First-principles data

Crystal  Theory  Result
Cu3Au(111)/Al2O3(100) (β-gallia type) interface  r2SCAN+rVV10 with HSE06 band edges  electron barrier 2.95 eV
Os on SiGe(001)  r2SCAN with HSE06 band edges  electron barrier 0.63 eV; hole barrier 0.40 eV